First-principles data

L12 Pd3Pt by rSCAN (remark: doubtful: it includes the strain energy of another functional's geometry) => mixing energy relative to Pd and Pt in the Fm-3m structure -23.04 meV per atom